{"formula": "CaLu2SnO6", "sg": "No. 146", "xc": "SevenNet-0 (machine-learned potential)", "elastic constant C44 [GPa]": 63.44, "Poisson's ratio (Hill average)": 0.306, "longitudinal speed of sound in a polycrystal [km/s]": 5.440, "transverse speed of sound in a polycrystal [km/s]": 2.874, "elastic Debye temperature [K]": 399.6}
{"formula": "HfNiSi3", "sg": "No. 65", "xc": "r²SCAN", "elastic constant (C44) [GPa]": 104, "elastic constant (C55) [GPa]": 78.9, "elastic constant (C66) [GPa]": 108}
{"formula": "LaTa3O9", "sg": "No. 62", "xc": "r²SCAN", "rms displacement at 298 K (O, a) [Å]": 0.079, "rms displacement at 298 K (O, b) [Å]": 0.086, "rms displacement at 298 K (O, c) [Å]": 0.077}
{"formula": "Pb4Si3C", "sg": "No. 156", "xc": "HSE", "elastic constant C33 [GPa]": 126.7, "elastic constant C44 [GPa]": 26.41, "Poisson's ratio (Hill average)": 0.258, "longitudinal speed of sound in a polycrystal [km/s]": 3.669, "transverse speed of sound in a polycrystal [km/s]": 2.095, "elastic Debye temperature [K]": 231.9}
{"formula": "ordered GeSe0.2S0.8", "sg": "No. 12", "xc": "r²SCAN", "mean Bader basin volume (Ge) [Å³]": 16.8, "mean Bader basin volume (Se) [Å³]": 25.5, "mean Bader basin volume (S) [Å³]": 23.2}
{"formula": "BeTe", "sg": "No. 136", "xc": "r²SCAN", "volume [Å³ per atom]": 23.8}
{"formula": "ordered Hg0.2Zn0.8Se", "sg": "No. 160", "xc": "perturbation theory (r²SCAN)", "electronic permittivity, as AMSET was given it": 7.3}
{"formula": "Dy", "sg": "Im-3m", "xc": "r²SCAN", "states at the Fermi level per eV per atom of its element (Dy 5d)": 2.01}